Simulation summary

We ran r2SCAN on Ti₂Ni₉In (space group P4/mmm) and found that its volume magnetization μ0M is 0.039 T and its spin polarisation at the Fermi level is -62 %.
We ran r2SCAN on La₂Sc₂Si₂O (space group I4/mmm) and found that its volume magnetization μ0M is 0.13 T and its spin polarisation at the Fermi level is 38 %.
We ran r2SCAN+rVV10 on K₂Ac₂PaTe₆ (space group C2/m) and found that its volume magnetization μ0M is 0.025 T.
When Rb₂MnNp₂Te₆ (space group C2/m) is calculated with r2SCAN+rVV10, the volume magnetization μ0M is 0.30 T and the spin polarisation at the Fermi level is 100 %.
When CrMnCoGe (space group F4̄3m) is calculated with r2SCAN, the volume magnetization μ0M is 0.46 T and the spin polarisation at the Fermi level is 100 %.
When C₃₂H₂₈Cu₂N₄O₁₂ (space group P1̄) is calculated with r2SCAN+rVV10, the volume magnetization μ0M is 0.032 T.
We ran r2SCAN+U on cerium gallate (space group Pnma) and found that its volume magnetization μ0M is 0.20 T.
We ran r2SCAN on NaBa₃Os₂O₉ (space group P6₃/mmc) and found that its volume magnetization μ0M is 0.16 T and its spin polarisation at the Fermi level is 100 %.